{"formula": "Mn₄MgCu₃O₁₂", "sg": "Im3̄", "xc": "r2SCAN+U", "NN Mn–O separation [angstrom]": 1.89, "NN Cu–O separation [angstrom]": 1.93, "NN Mg–O separation [angstrom]": 2.49}
{"formula": "PdAsSe", "sg": "Pca2₁", "xc": "DFT-HSE06", "computed energy band gap [eV]": 0.00}
{"formula": "AgYBaTeSe₂", "sg": "Cmcm", "xc": "r2SCAN+rVV10", "VBM-referenced center of mass of the occupied Te 5s partial DOS [eV]": -10.94, "Te 5p orbital occupancy per atom": 4.9, "VBM-referenced center of mass of the occupied Te 5p partial DOS [eV]": -2.40, "Se 4p orbital occupancy per atom": 5.0, "VBM-referenced center of mass of the occupied Se 4p partial DOS [eV]": -2.39}
{"formula": "LaGeN₂F", "sg": "Cmcm", "case": "-1.6% strain applied along the [100] axis", "xc": "GW (G0W0@r2SCAN)", "computed smallest direct gap [eV]": 2.870}
{"formula": "Au₅Cs₇H₂", "sg": "Immm", "xc": "DFT-r2SCAN", "DOS at the Fermi level (SOC included) [per eV per atom]": 0.52}
{"formula": "yttrium nickelate", "sg": "Pnma", "xc": "r2SCAN+U", "V_zz at the Y nucleus [×10²¹ V/m²]": -6.07, "quadrupole asymmetry parameter for yttrium": 0.02, "V_zz at the Ni nucleus [×10²¹ V/m²]": -0.98, "quadrupole asymmetry parameter for nickel": 0.58, "size of the Ni NMR quadrupolar coupling C_Q [MHz]": 3.84, "frequency of the uppermost Ni NQR line [MHz]": 2.02}
{"formula": "InRhCa₂", "sg": "Cm", "xc": "r2SCAN+rVV10", "real relative permittivity (n² − k²) at 633 nm": -1.2, "imaginary permittivity ε″ at 633 nm": 15}
{"formula": "Zn₂CaCl₆", "sg": "C2/m", "xc": "DFT-HSE06", "computed energy band gap [eV]": 5.58}